Crystal; Space group; Case; Method; Remark; Result
Bi2Br9Cs2K; P-3m1; -; r2SCAN shifted to the HSE06 gap + SOC; -; "ordinary refractive index at 589 nm 2.37; nc(589 nm) 2.38"
Cu3Nb4Rh; Pmmm; -; DFT (PBEsol); -; formation energy per atom -0.07 eV atom⁻¹
Al3Ba4Ga2; C2/m; -; DFT (r2SCAN); -; elastic constant C46 2.6 GPa
NaMoGa2F6; Fm-3m; -; HISS; -; largest local magnetic moment (spin contribution) 1.996 μB
ordered Rb0.5Na0.5YF4; Pmmm; -; DFT (r2SCAN); -; "m*_DOS (electrons) 0.64 m0; effective conduction band density of states (300 K) 1.3e+19 cm⁻³; energy separation to the next conduction band 0.50 eV; effective mass of a hole (m*h) 3.7 m0; hole DOS mass mdh 5.1 m0; valence-band effective DOS at 300 K 2.9e+20 cm⁻³"
B5Cu3Pt9; P-62m; -; DFT (r2SCAN); -; bulk elastic modulus 248 GPa
Os(0001) deposited on Mo2B(101); -; -; r2SCAN+rVV10; -; "ideal work of separation 5.41 J/m2; work of adhesion (capped at twice the metal surface energy) 5.41 J/m2; contact angle θ 61 deg; interfacial separation 1.85 Å"
Ba5Sb4; Cmce; O_{Sb}, 8d site (0.2, 0, 0); hybrid DFT (HSE06); -; "trap level Et − Ev (1+/0) 0.40 eV; trap depth Ec − Et (1+/0) 0.33 eV; trap level Et − Ev (0/1−) 0.44 eV; trap depth Ec − Et (0/1−) 0.29 eV"
Ir3Si7Sr; R-3c; -; DFT (r2SCAN); -; "mean net atomic charge of Sr from Bader analysis 1.33 e; mean net atomic charge of Ir from Bader analysis -1.62 e; mean net atomic charge of Si from Bader analysis 0.50 e"
La3MnSb; P4mm; -; HISS; -; calculated Eg 0.00 eV
AgAlSeTe(110) surface; I2_12_12_1; Se termination above AgAl, from the bulk band edges; r2SCAN+rVV10; -; E_vac − E_CBM 4.18 eV
AgF3Zn; Cmcm; -; DFT (r2SCAN); -; "convex hull distance ΔE_hull 55 meV atom⁻¹; cohesive energy per atom 3.37 eV atom⁻¹; ρ 5.78 g/cm3"
PtSnTe3S; P3m1; +1% uniaxial strain along [11-20]; r2SCAN+D3(BJ); -; wavenumber of the lowest-lying optical phonon at the Brillouin zone centre (negative if imaginary) 27.19 cm^-1
TiAlN2(001) [rock salt (100)] on a SrTiO3(100) substrate; -; -; r2SCAN+rVV10; this method failed a lab check: work of separation; ideal work of separation 2.17 J/m2
Ni2O5P; Fddd; neutral Vac_{Ni}, 32-atom supercell; DFT (PBEsol); -; "electronic density of states near the Fermi level (within about 0.4 eV) 0.376 states/eV per atom; total magnetization of the cell 0.039 μB; largest local magnetic moment (spin contribution) 1.364 μB"
Ba8O22V7(001) surface; C2/m; Ba termination above O; r2SCAN+U; The ionisation energy lies outside the usual range, so it may be wrong; average surface stress (fxx + fyy)/2 (positive in tension) 0.5 N/m